Calculated properties

* Ni2Sr5 (space group C2/c): DFT (r2SCAN) resistivity–mean free path product along the worst axis 53.0 ×10⁻¹⁶ Ω m²
* Al3Ga2Zn2 (space group C2/m): DFT (r2SCAN) resistivity–mean free path product along the worst axis 6.99 ×10⁻¹⁶ Ω m²
* Al4NiHf (space group Cmcm): DFT (r2SCAN) resistivity–mean free path product along the worst axis 25.4 ×10⁻¹⁶ Ω m²
* Pd7Zn3 (space group C2/m): DFT (r2SCAN) resistivity–mean free path product along the worst axis 21.0 ×10⁻¹⁶ Ω m²
* ZnAgRu (space group P4/nmm): DFT (r2SCAN) resistivity–mean free path product along the worst axis 37.7 ×10⁻¹⁶ Ω m²
* GaAu8Ag2 (space group C2/m): DFT (r2SCAN) resistivity–mean free path product along the worst axis 13.5 ×10⁻¹⁶ Ω m²
* Ga4La3Ba5O16 (space group P1): DFT (r2SCAN) resistivity–mean free path product along the worst axis 208 ×10⁻¹⁶ Ω m², current spin polarization -91 %
* Ga3ZnLa3 (space group C2/m): DFT (r2SCAN) resistivity–mean free path product along the worst axis 44.6 ×10⁻¹⁶ Ω m², current spin polarization 6 %
* Zn3Ag2Ba3 (space group Cmcm): DFT (r2SCAN) resistivity–mean free path product along the worst axis 38.8 ×10⁻¹⁶ Ω m²
* Dy2Fe17C3 (space group R-3m): DFT (r2SCAN) resistivity–mean free path product along the worst axis 25.7 ×10⁻¹⁶ Ω m², current spin polarization 51 %
* AgCaSb2 (space group P4/nmm): r2SCAN+rVV10 resistivity–mean free path product along the worst axis 22.0 ×10⁻¹⁶ Ω m²
* TaP3 (space group Imm2): DFT (r2SCAN) resistivity–mean free path product along the worst axis 159 ×10⁻¹⁶ Ω m²
* CuPdRhHf (space group Pmmm): DFT (r2SCAN) resistivity–mean free path product along the worst axis 42.8 ×10⁻¹⁶ Ω m²
* Al9Pd3Ca2 (space group Cmcm): DFT (r2SCAN) resistivity–mean free path product along the worst axis 68.4 ×10⁻¹⁶ Ω m²
* AgNa3Ge (space group Cmcm): DFT (r2SCAN) resistivity–mean free path product along the worst axis 390 ×10⁻¹⁶ Ω m²
* PdMn3P2 (space group Pmc21): DFT (r2SCAN) resistivity–mean free path product along the worst axis 438 ×10⁻¹⁶ Ω m², current spin polarization 77 %